Calculated properties

Formula, Space group, System, Functional, Remark, Result
pyrite-type SnO₂, -, "chlorine substituting for oxygen, in the growth that favours it most", r2SCAN with HSE06 band edges, further charges may be stable, formation energy E_f of the defect with charge 0 for a Fermi level at the top of the valence band 2.47 eV
SrLaGa₃O₇, Cmm2, "vacant gallium site, site 4e at 0 0.36 0.54, in the growth that favours it most", r2SCAN with HSE06 band edges, -, formation energy E_f of the defect with charge +3 for a Fermi level at the top of the valence band 1.04 eV; formation energy E_f of the defect with charge +2 for a Fermi level at the top of the valence band 1.40 eV; formation energy E_f of the defect with charge +1 for a Fermi level at the top of the valence band 2.38 eV; formation energy E_f of the defect with charge 0 for a Fermi level at the top of the valence band 4.30 eV; formation energy E_f of the defect with charge -1 for a Fermi level at the top of the valence band 6.42 eV; formation energy E_f of the defect with charge -2 for a Fermi level at the top of the valence band 8.82 eV
huntite-type HoAl₃(BO₃)₄, -, "fluorine substituting for oxygen, site 9e at 0.85 0 0.5, in the growth that favours it most", r2SCAN with HSE06 band edges, -, formation energy E_f of the defect with charge +1 for a Fermi level at the top of the valence band -2.73 eV; formation energy E_f of the defect with charge 0 for a Fermi level at the top of the valence band 2.99 eV; formation energy E_f of the defect with charge -1 for a Fermi level at the top of the valence band 8.72 eV
La₃Cu₃Sb₄, I4̄3d, "chromium substituting for copper, in the growth that favours it most", r2SCAN with HSE06 band edges, -, formation energy E_f of the defect with charge 0 for a Fermi level at the top of the valence band 0.92 eV; formation energy E_f of the defect with charge -1 for a Fermi level at the top of the valence band 1.83 eV
wurtzite-stannite Cu2CdGeS4, Pmn21, "Cu on Cd's site, in the growth that favours it most", r2SCAN with HSE06 band edges, -, formation energy E_f of the defect with charge 0 for a Fermi level at the top of the valence band 0.92 eV; formation energy E_f of the defect with charge -1 for a Fermi level at the top of the valence band 1.01 eV
Pb2ZrTiO6, R3m, "Mo on Pb's site, site 3a at 0 0 0, in the growth that favours it most", r2SCAN with HSE06 band edges, -, formation energy E_f of the defect with charge +4 for a Fermi level at the top of the valence band -4.94 eV; formation energy E_f of the defect with charge +3 for a Fermi level at the top of the valence band -3.21 eV; formation energy E_f of the defect with charge +2 for a Fermi level at the top of the valence band -1.26 eV; formation energy E_f of the defect with charge -1 for a Fermi level at the top of the valence band 7.17 eV; formation energy E_f of the defect with charge -3 for a Fermi level at the top of the valence band 13.71 eV; formation energy E_f of the defect with charge -4 for a Fermi level at the top of the valence band 17.16 eV
Ag₂VO₂(AsO₄), P1̄, "nickel substituting for vanadium, in the growth that favours it most", r2SCAN with HSE06 band edges, -, formation energy E_f of the defect with charge -1 for a Fermi level at the top of the valence band 4.57 eV; formation energy E_f of the defect with charge -2 for a Fermi level at the top of the valence band 6.27 eV; formation energy E_f of the defect with charge -3 for a Fermi level at the top of the valence band 8.36 eV
wurtzite AlSb, -, "vacant aluminum site, in the growth that favours it most", r2SCAN+rVV10 with HSE06 band edges, -, formation energy E_f of the defect with charge -1 for a Fermi level at the top of the valence band 3.04 eV; formation energy E_f of the defect with charge -2 for a Fermi level at the top of the valence band 3.48 eV; formation energy E_f of the defect with charge -3 for a Fermi level at the top of the valence band 4.52 eV